We ran r2SCAN and r2SCAN+rVV10 on AuCN [P6mm] (remark: signs depend on the cell's orientation) and found that its electro-optical coefficient r51 is -1.78 pm/V, its electro-optical coefficient r13 is -1.22 pm/V and its electro-optical coefficient r33 is 0.60 pm/V.
When BaLa₂S₄ [I-42d] is calculated with r2SCAN and r2SCAN+rVV10 (remark: signs depend on the cell's orientation), the electro-optical coefficient r41 is -1.16 pm/V and the electro-optical coefficient r63 is -0.06 pm/V.
When Y2Ag2SeS3 [Cm] is calculated with r2SCAN (remark: signs depend on the cell's orientation), the electro-optical coefficient r31 is -0.26 pm/V, the electro-optical coefficient r62 is 0.25 pm/V, the electro-optical coefficient r23 is -0.12 pm/V and the electro-optical coefficient r21 is -0.03 pm/V.
We ran r2SCAN and r2SCAN+rVV10 on SiP₂S₆ [R3] (remark: signs depend on the cell's orientation) and found that its electro-optical coefficient r22 is 1.60 pm/V, its electro-optical coefficient r33 is 1.34 pm/V, its electro-optical coefficient r41 is 0.34 pm/V, its electro-optical coefficient r51 is -0.09 pm/V, its electro-optical coefficient r13 is -0.04 pm/V and its electro-optical coefficient r11 is 0.02 pm/V.